r2SCAN and r2SCAN+rVV10 predicts that BaAg₂SiTeSe₃ (P1, no. 1) has a high-frequency dielectric constant of 7.09, a lattice contribution to the permittivity ε_latt of 6.05, an index of refraction of 2.66, a Δn of 0.249, a reflectivity below the band gap of 0.206 and an electronic polarizability of 34.7 Å³ per formula unit.
DFT-HSE06 predicts that KGeNbO5 (C2/c) has a theoretical band gap of 4.39 eV.